Computed values

thallium barium bismuth oxide TlBa2BiO6 [C2/m, No. 12] by DFT-r2SCAN => E_hull 0.0 meV/atom, cohesion energy 4.41 eV per atom, ρ 8.20 g/cc, ΔE_f with SOC -1.804 eV per atom
BaSrTiNbO6 [F-43m, No. 216] by SCAN => density of states N(E) averaged over approximately E_F ± 0.2 eV 0.216 states/eV per atom
palladium diphosphide (PdP2) [C2/c, No. 15], As_{P} center, at the chemical potential limit most favorable to the defect by r2SCAN with HSE06 band edges => formation energy E_f of the defect with charge 0 for a Fermi level at the top of the valence band 0.16 eV
copper zinc lead selenide Cu2ZnPbSe4 [I-4, No. 82] by DFT-HSE06 => atomic volume 24.1 Å^3/atom